DFT results

With LDA, we obtain for Cl6 Cr1 [P-31m, trigonal] (constrained to the MoCl<sub>6</sub> lattice) a net moment of 0.0 μB per atom.

Calculations on Ba2SrAg3O6 [P4/mmm] with r²SCAN yield a net moment of 0.0 μB per atom.

Calculations on Ni1 Pt15 Zn4 [P4/mmm, tetragonal] with r²SCAN yield a net moment of 0.0 μB per atom.

With r²SCAN+rVV10, we obtain for aluminum selenide [Cc, monoclinic] a net moment of 0.0 μB per atom.

Calculations on F6 Mn1 Na2 [P-31m, trigonal] with SOGGA11-X yield a net moment of 0.3 μB per atom.

With r²SCAN, we obtain for Ba5 Nb5 O14 [P2/m, monoclinic] a net moment of 0.0 μB per atom.

Calculations on Cd1 F8 Ni3 [R-3, rhombohedral] with r²SCAN+U (remark: the magnetic order is undecided) yield a net moment of 0.2 μB per atom.

Calculations on Au2 Ca1 Sn2 Ti1 [I-42d, tetragonal] with r²SCAN yield a net moment of 0.0 μB per atom.

Calculations on F7 Rb2 W1 [C2/c, monoclinic] with r²SCAN+U yield a net moment of 0.1 μB per atom.

With r²SCAN, we obtain for At1 Mn1 O6 Rb1 [P312, trigonal] a net moment of 0.0 μB per atom.

With r²SCAN+rVV10, we obtain for Au1 O6 Sb1 Zn2 [Pbam, orthorhombic] a net moment of 0.0 μB per atom.

With rev-vdW-DF2, we obtain for I2 La2 S1 [R-3m, rhombohedral] a net moment of 0.0 μB per atom.

Calculations on vanadium monoselenide [P6<sub>3</sub>/mmc, hexagonal] with r²SCAN+SOC (remark: not the ground state) yield a net moment of 1.5 μB per atom.

With OFR2, we obtain for Pd3 V1 [P6<sub>3</sub>/mmc, hexagonal] a net moment of 0.0 μB per atom.

Calculations on K1 Mn1 O8 Sn3 [Cm, monoclinic] with r²SCAN+U yield a net moment of 0.3 μB per atom.

With r²SCAN, we obtain for Ga4 Sc2 Zr1 [Immm, orthorhombic] a net moment of 0.0 μB per atom.

Calculations on YFe4Si2 [Pnnm] with r²SCAN yield a net moment of 1.3 μB per atom.

With r²SCAN, we obtain for Mn1 Ni5 Zn6 [Immm, orthorhombic] a net moment of 0.3 μB per atom.

Calculations on B3 C1 N3 [Cc, monoclinic] with r²SCAN yield a net moment of 0.0 μB per atom.

Calculations on Fe1 Ru5 [Amm2, orthorhombic] with r²SCAN yield a net moment of 0.0 μB per atom.

Calculations on palladium trifluoride [R-3c, rhombohedral] with r²SCAN yield a net moment of 0.2 μB per atom. Experiment gives PdF3 (phase not stated) a saturation moment per atom of 0.225 μB (4.2 K).

With r²SCAN, we obtain for La4Ni3Pb4 [R3] a net moment of 0.0 μB per atom.

With r²SCAN, we obtain for Eu2 O2 S1 [P-3m1, trigonal] a net moment of 2.4 μB per atom.

With r²SCAN, we obtain for Cr2 S4 Y1 [Imma, orthorhombic] a net moment of 0.0 μB per atom.